Computed values

According to HSEsol, SeS2 (P1) has a calculated energy band gap of 2.73 eV.
According to hybrid DFT (HSE06), the (001) face of tetragonal CsTl₂NbTe₄ (I-42m) (9.0 Å thick) has a calculated energy band gap of 2.48 eV.
According to TPSS, orthorhombic TiIrSi (Pnma) has a calculated energy band gap of 0.00 eV.
At the QSGW level, MoSi2-type OsAl₂ shows a calculated energy band gap of 0.46 eV.